Compound & Symmetry & Method & Result \\
\hline
Hf & Cmcm, #63 & PBE & cell volume V (4 atoms) 89.74 Å³ \\
SrZnO$_2$ & P3$_1$21, #152 & LDA & unit cell volume 174.4 Å³; number of atoms in the cell 12 \\
β-TaNO & P21/c & PBEsol & volume of the unit cell 127.2 Å³; number of formula units Z 4 \\
ThSi2-type YSi$_2$ & I4$_1$/amd, #141 & PET-OMat-S (machine-learned potential) & unit cell volume 231.4 Å³; number of atoms in the cell 12; volume per atom 19.28 Å³ \\
Hf$_2$Cu$_2$GaSiAs$_2$ & P$\bar{4}$m2, #115 & r²SCAN & volume of the conventional unit cell 128.4 Å³; number of atoms in the cell 8; volume per atom 16.05 Å³ \\
fcc Ir & Fm-3m & PBEsol & volume of the unit cell 56.11 Å³; number of atoms in the cell 4 \\
Ni$_4$Al & I4/m, #87 & PET-OMat-S (machine-learned potential) & conventional cell volume (Z = 2) 111.6 Å³ \\
YbSnGe & Cmcm, #63 & r²SCAN & cell volume V (12 atoms) 287.4 Å³ \\